Simulation summary

| Crystal | Symmetry | Functional | Remark | Result |
|---|---|---|---|---|
| triclinic Ag₈Hg₃Ge₄WTe₈S₈ | P1 | r2SCAN+rVV10 | - | unit cell volume (Z = 1) 858.9 Å³; volume per atom 26.84 Å³ |
| tetragonal Ba₁₃Sn₈Si₆As₂₂ | I-42m | r2SCAN+rVV10 | - | unit cell volume 2860 Å³; number of atoms in the cell 98 |
| orthorhombic Cs₂TlCuTiTe₄ | P2₁2₁2₁ | r2SCAN meta-GGA | - | conventional cell volume (Z = 4) 1384 Å³ |
| tetragonal NaAcPb₂Se₄ | I4/mmm | MACE-MPA-0 (machine-learned potential) | - | cell volume V (Z = 2) 481.8 Å³ |
| triclinic Cs₆Ta₅ReOCl₂F₃₂ | P1 | r2SCAN+rVV10 | - | cell volume V 864.8 Å³; number of atoms in the cell 47 |
| Al3GaGe2O10 | Cm | GGA-PBEsol | - | unit cell volume 325.8 Å³; number of formula units Z 2 |
| tetragonal WSi₂ | - | r2SCAN meta-GGA | - | cell volume 80.90 Å³; number of formula units Z 2 |
| Sr2NCl | P63/mmc | r2SCAN meta-GGA | - | cell volume (8 atoms) 185.2 Å³ |
| rhombohedral Ta₂Nb₂C₃S₂ | R-3m | r2SCAN+D4 | - | conventional cell volume (hexagonal axes) 368.8 Å³; number of formula units Z 3 |
| orthorhombic BaMgCdSb₂ | F222 | optB88-vdW | - | cell volume (Z = 4) 624.0 Å³ |
| monoclinic Ca₂RhZrO₆ | P2₁/c | r2SCAN meta-GGA | - | volume of the conventional unit cell 241.8 Å³; number of formula units Z 2 |
| YAB (YAl3(BO3)4) | R32 | r2SCAN meta-GGA | - | unit cell volume (hexagonal axes, Z = 3) 538.8 Å³; volume per atom 8.980 Å³ |
| NaYSSe | R3m | r2SCAN meta-GGA | - | volume of the unit cell (hexagonal axes) 287.9 Å³; number of formula units Z 3; volume per atom 23.99 Å³ |
| Ti2W2CoCu3 | I4mm | MACE-MPA-0 (machine-learned potential) | - | volume of the unit cell (Z = 2) 223.2 Å³ |
| orthorhombic Hf₃SnO₈ | Pmm2 | MACE-MPA-0+D3(BJ) (machine-learned potential) | - | unit-cell volume (Z = 1) 133.9 Å³ |
| orthorhombic HfCoSi₃ | Cmmm | SevenNet-l3i5 (machine-learned potential) | - | unit cell volume 292.6 Å³; number of formula units Z 4 |
| GeF4 | I-43m | DFT-LDA | - | unit cell volume 134.6 Å³; number of atoms in the cell 10 |
| orthorhombic K₂Ni₃Te₄ | Fmmm | GGA-PBE | - | conventional cell volume 1042 Å³; number of formula units Z 4 |
| rock-salt ScN | - | HSEsol | - | cell volume 89.17 Å³; number of formula units Z 4 |
| tetragonal SrTlInGa₂ | I-4m2 | r2SCAN meta-GGA | - | cell volume V 254.9 Å³; number of atoms in the cell 10 |
| orthorhombic SrIrZn | Imma | optB86b-vdW | - | volume of the conventional unit cell 233.6 Å³; number of atoms in the cell 12 |
| hexagonal Ti₆MnP₂ | P-62m | r2SCAN meta-GGA | - | cell volume 134.6 Å³; number of atoms in the cell 9; volume per atom 14.96 Å³ |
| monoclinic HfTe₃ | P2₁/m | rVV10 | - | cell volume 241.6 Å³; number of formula units Z 2; volume per atom 30.20 Å³ |
| trigonal Pb₃Sn₃S₄Se₂ | P3m1 | r2SCAN meta-GGA | doubtful: the cells may differ in a second way, such as a distortion that only some of them made, so their differences needn't come from the stated change | unit-cell volume (Z = 1) 319.9 Å³; volume per atom 26.65 Å³ |
| rhombohedral ScSbCr₂O₆ | R3 | PET-OMat-S (machine-learned potential) | not the ground state | volume of the conventional unit cell (hexagonal axes) 348.7 Å³; number of atoms in the cell 30; volume per atom 11.62 Å³ |
| cubic CaSnO₃ | - | PET-OMAD-S (machine-learned potential) | - | unit cell volume (Z = 1) 64.94 Å³ |
| cubic CoMgSb | F-43m | MACE-MPA-0 (machine-learned potential) | - | unit-cell volume 224.7 Å³; number of atoms in the cell 12; volume per atom 18.73 Å³ |
| Cu2CrTi3S8 | R-3m | r2SCAN meta-GGA | - | unit cell volume (hexagonal axes) 740.5 Å³; number of formula units Z 3; volume per atom 17.63 Å³ |
| hexagonal Ta₂HgC | P6₃/mmc | r2SCAN meta-GGA | - | volume of the unit cell 123.2 Å³; number of atoms in the cell 8 |
| C15 LaRu₂ | Fd-3m | r2SCAN meta-GGA | - | unit cell volume 454.6 Å³; number of formula units Z 8 |
| tetragonal FeGe₂ | P4₂/mnm | PET-OMat-S (machine-learned potential) | - | volume of the unit cell 101.7 Å³; number of formula units Z 2 |
| MgInAlP2Se | Pc | r2SCAN+rVV10 | - | conventional cell volume 570.7 Å³; number of atoms in the cell 24 |